Simulation summary

compound & space group & theory & result \\
\hline
Co3Ir & I4/mmm & r2SCAN & distance to the convex hull 27 meV/atom; energy of cohesion 5.30 eV per atom; N(EF) 0.73 per eV per atom; bare Sommerfeld coefficient 6.88 mJ/(mol K²); theoretical density 12.73 g/cc; formation enthalpy with spin-orbit coupling 0.025 eV per atom \\
Pd12Ag3Au & P4/mmm & r2SCAN & distance to the convex hull 10 meV/atom; energy of cohesion 3.86 eV per atom; N(EF) 1.00 per eV per atom; bare Sommerfeld coefficient 37.6 mJ/(mol K²); theoretical density 12.05 g/cc; formation enthalpy with spin-orbit coupling -0.037 eV per atom \\
Pd8PtIn2 & C2/m & r2SCAN & distance to the convex hull 50 meV/atom; energy of cohesion 4.26 eV per atom; N(EF) 0.61 per eV per atom; bare Sommerfeld coefficient 15.8 mJ/(mol K²); theoretical density 12.22 g/cc; formation enthalpy with spin-orbit coupling -0.328 eV per atom \\
Eu2Pt2O7 & Fd-3m & r2SCAN & distance to the convex hull 0.0 meV/atom; energy of cohesion 5.15 eV per atom; N(EF) 0.46 per eV per atom; bare Sommerfeld coefficient 12.0 mJ/(mol K²); theoretical density 9.79 g/cc; formation enthalpy with spin-orbit coupling -1.939 eV per atom \\
monoclinic Y4Bi2SbSe & P2/m & r2SCAN+rVV10 & distance to the convex hull 13 meV/atom; energy of cohesion 4.92 eV per atom; N(EF) 0.26 per eV per atom; bare Sommerfeld coefficient 4.88 mJ/(mol K²); theoretical density 7.00 g/cc; formation enthalpy with spin-orbit coupling -1.416 eV per atom \\
tetragonal Sc5NiRu4 & P4/mmm & r2SCAN & distance to the convex hull 7 meV/atom; energy of cohesion 5.57 eV per atom; N(EF) 0.51 per eV per atom; bare Sommerfeld coefficient 11.9 mJ/(mol K²); theoretical density 7.08 g/cc \\
tetragonal Ba2RuIrGe2 & P-4m2 & r2SCAN+rVV10 & distance to the convex hull 2 meV/atom; energy of cohesion 5.07 eV per atom; N(EF) 0.54 per eV per atom; bare Sommerfeld coefficient 7.62 mJ/(mol K²); theoretical density 7.69 g/cc; formation enthalpy with spin-orbit coupling -0.581 eV per atom \\
monoclinic Mg5Ag2Ga2 & C2/m & r2SCAN & distance to the convex hull 75 meV/atom; energy of cohesion 2.33 eV per atom; N(EF) 0.26 per eV per atom; bare Sommerfeld coefficient 5.58 mJ/(mol K²); theoretical density 4.55 g/cc \\